Q: What does DFT-r2SCAN give for A15 SnZr$_3$?
A: The volume of the conventional unit cell is 179.1 Å³, the number of atoms in the cell is 8 and the volume per atom is 22.39 Å³.

Task: estimate the PET-OMAD-S (machine-learned potential) result for Ge9SnSi2 (Cm).
Answer: volume of the conventional unit cell (24 atoms) 554.7 Å³ and volume per atom 23.11 Å³